- Sr2Ca6Mg in P-6m2: r2SCAN unit-cell volume (9 atoms) 397.3 Å³, volume per atom 44.15 Å³
- K2Ca3Br8 in C2/m: r2SCAN+rVV10 volume of the unit cell (26 atoms) 928.5 Å³, volume per atom 35.71 Å³
- Ba2ReO5(CN) in P4mm: r2SCAN+rVV10 cell volume (10 atoms) 168.8 Å³
- Sr2RhTaO6 in I4/m: r2SCAN unit-cell volume (20 atoms) 250.2 Å³